First-principles data

[PET-OMAD-S (machine-learned potential)] ordered CaSe0.5S0.5 (P4/mmm): αV/3 (300 K) = 15.47 ppm/°C, average Grüneisen parameter at 300 K = 1.535, Cp at 300 K = 47.98 J/(mol K), S(298.15 K) = 63.94 J/(mol K)
[PET-OMAD-S (machine-learned potential)] Al3BP4 (P-43m): αV/3 (300 K) = 3.344 ppm/°C, average Grüneisen parameter at 300 K = 0.529, Cp at 300 K = 159.12 J/(mol K), S(298.15 K) = 154.88 J/(mol K)